Calculations on Mn₄FeAs₄ (No. 87) (double counting: fixed, bands: r2scan, kelvin: 600, wavelength: 5000) with r²SCAN+DMFT at 600 K with no U on the anions and a fixed double counting yield a paramagnet's gap in DMFT's optics of 0.0 eV, a reflectance at 5000 nm by DMFT of 78 %, an absorption coefficient at 5000 nm by DMFT of 20.8 per μm, a weight of the conductivity under 0.5 eV by DMFT, as a share of the bands' of 107 %, a solar absorptance of a flat surface by DMFT of 45 % and a daylight transmittance of a metal's 10 nm film by DMFT of 27 %.

With r²SCAN+DMFT at 600 K with no U on the anions, we obtain for Sc₈Hf₃TaN₁₂ (No. 12) (double counting: following, bands: r2scan, kelvin: 600, wavelength: 633) a paramagnet's gap in DMFT's optics of 0.0 eV, a reflectance at 633 nm by DMFT of 75 %, an absorption coefficient at 633 nm by DMFT of 37.1 per μm, a weight of the conductivity under 0.5 eV by DMFT, as a share of the bands' of 100 %, a solar absorptance of a metal's flat surface by DMFT of 34 % and a daylight transmittance of a 10 nm film by DMFT of 89 %.

With r²SCAN+DMFT at 600 K with a fixed double counting, we obtain for Ti₂Cu₃ (No. 129) (double counting: fixed, kelvin: 600, wavelength: 1550) a paramagnet's gap in DMFT's optics of 0.0 eV, a reflectance at 1550 nm by DMFT of 59 %, an absorption coefficient at 1550 nm by DMFT of 28.9 per μm, a weight of the conductivity under 0.5 eV by DMFT, as a share of the bands' of 94 %, a solar absorptance of a metal's flat surface by DMFT of 45 % and a daylight transmittance of a metal's 10 nm film by DMFT of 24 %.

Calculations on Li₃Mn₅Te₈ (No. 115) (double counting: fixed, bands: r2scan, kelvin: 600, wavelength: 5000) with r²SCAN+DMFT at 600 K with no U on the anions and a fixed double counting yield a paramagnet's gap in DMFT's optics of 0.0 eV, a reflectance at 5000 nm by DMFT of 72 %, an absorption coefficient at 5000 nm by DMFT of 15.0 per μm, a weight of the conductivity under 0.5 eV by DMFT, as a share of the bands' of 76 %, a solar absorptance of a flat surface by DMFT of 70 % and a daylight transmittance of a metal's 10 nm film by DMFT of 57 %.